Simulation summary

Ag$_{3}$Ba$_{4}$CuMg$_{4}$ (space group I4mm) was studied in r2SCAN meta-GGA, where its cell volume V equals 755.9 Å³, its number of atoms in the cell equals 24 and its volume per atom equals 31.50 Å³.
AlGaTe$_{2}$ (space group Cm) was studied in HSE06+D3(BJ), where its unit cell volume (24 atoms) equals 699.0 Å³.
Within DFT (PBEsol), Hf$_{2}$IrRu$_{3}$Y$_{2}$ (space group I4mm) is found to have a unit cell volume (Z = 2) of 285.1 Å³ and a volume per atom of 17.82 Å³.
Ba$_{2}$NiO$_{6}$Sn (space group Fm-3m) was studied in PBE+U, where its conventional cell volume equals 563.2 Å³, its number of formula units Z equals 4 and its volume per atom equals 14.08 Å³.